Within DFT (r2SCAN), TiNi4Rh (P6/mmm) is found to have a Ti 3d electron count per atom (filled states) of 2.9, a DOS-weighted average of E − E$_F$ over occupied Ti 3d states of -2.63 eV, a Ni 3d electron count per atom (filled states) of 8.8, a DOS-weighted average of E − E$_F$ over occupied Ni 3d states of -2.06 eV, a Rh 4d electron count per atom (filled states) of 8.4 and a DOS-weighted average of E − E$_F$ over occupied Rh 4d states of -3.22 eV.
Within DFT (r2SCAN), LaZrCo (No. 129) is found to have a Co 3d electron count per atom (filled states) of 7.9 and a DOS-weighted average of E − E$_F$ over occupied Co 3d states of -1.71 eV.
Eu$_2$NbVO$_6$ (No. 14) was studied in r2SCAN+U, where its Eu 5d electron count per atom (filled states) equals 0.9, its band center ε_5d − E$_{VBM}$ of occupied Eu states equals -5.40 eV, its Eu 4f electron count per atom (filled states) equals 6.7, its band center ε_4f − E$_{VBM}$ of occupied Eu states equals -0.38 eV, its Nb 4d electron count per atom (filled states) equals 2.6 and its band center ε_4d − E$_{VBM}$ of occupied Nb states equals -6.35 eV.
Within r2SCAN+rVV10, Nb2Se9 (C2/c) is found to have a Nb 4d electron count per atom (filled states) of 4.1, a band center ε_4d − E$_{VBM}$ of occupied Nb states of -2.69 eV, a Se 4p electron count per atom (filled states) of 4.2 and a band center ε_4p − E$_{VBM}$ of occupied Se states of -3.35 eV.
Within r2SCAN+U, GaNbVO$_6$ (No. 102) is found to have a V 3d electron count per atom (filled states) of 2.9, a band center ε_3d − E$_{VBM}$ of occupied V states of -3.04 eV, an O 2p electron count per atom (filled states) of 4.9 and a band center ε_2p − E$_{VBM}$ of occupied O states of -3.24 eV.
PuRuB2 (Pnma) was studied in DFT (r2SCAN), where its B 2p electron count per atom (filled states) equals 2.3 and its DOS-weighted average of E − E$_F$ over occupied B 2p states equals -4.02 eV.
La$_2$Pd$_4$ZnAs$_3$ (No. 115) was studied in DFT (r2SCAN), where its Zn 3d electron count per atom (filled states) equals 10, its DOS-weighted average of E − E$_F$ over occupied Zn 3d states equals -7.60 eV, its As 4s electron count per atom (filled states) equals 1.6, its DOS-weighted average of E − E$_F$ over occupied As 4s states equals -11.67 eV, its As 4p electron count per atom (filled states) equals 3.7 and its DOS-weighted average of E − E$_F$ over occupied As 4p states equals -3.74 eV.
Within r2SCAN+rVV10, CdSb$_2$F$_{12}$ (No. 2) is found to have a F 2p electron count per atom (filled states) of 5.6 and a band center ε_2p − E$_{VBM}$ of occupied F states of -1.45 eV.
Within DFT (r2SCAN), HfV4B2 (Cmmm) is found to have a Hf 5d electron count per atom (filled states) of 3.0, a DOS-weighted average of E − E$_F$ over occupied Hf 5d states of -2.75 eV, a V 3d electron count per atom (filled states) of 4.0, a DOS-weighted average of E − E$_F$ over occupied V 3d states of -1.64 eV, a B 2p electron count per atom (filled states) of 2.7 and a DOS-weighted average of E − E$_F$ over occupied B 2p states of -3.29 eV.
Within DFT (r2SCAN), HfMnRuRh (F-43m) is found to have a Rh 4d electron count per atom (filled states) of 8.3 and a DOS-weighted average of E − E$_F$ over occupied Rh 4d states of -2.88 eV.
Y$_2$ZrZn$_3$ (No. 164) was studied in DFT (r2SCAN), where its Y 4d electron count per atom (filled states) equals 2.6, its DOS-weighted average of E − E$_F$ over occupied Y 4d states equals -1.78 eV, its Zr 4d electron count per atom (filled states) equals 3.4, its DOS-weighted average of E − E$_F$ over occupied Zr 4d states equals -1.43 eV, its Zn 3d electron count per atom (filled states) equals 9.9 and its DOS-weighted average of E − E$_F$ over occupied Zn 3d states equals -7.20 eV.
Zr$_4$CuAl (No. 97) was studied in DFT (r2SCAN), where its Zr 4d electron count per atom (filled states) equals 3.1, its DOS-weighted average of E − E$_F$ over occupied Zr 4d states equals -1.28 eV, its Cu 3d electron count per atom (filled states) equals 9.6, its DOS-weighted average of E − E$_F$ over occupied Cu 3d states equals -3.46 eV, its Al 3p electron count per atom (filled states) equals 2.6 and its DOS-weighted average of E − E$_F$ over occupied Al 3p states equals -2.26 eV.